First-principles data

[r2SCAN] LiYbW₂O₈ (P2/c): unit cell volume = 286.6 Å³, number of atoms in the cell = 24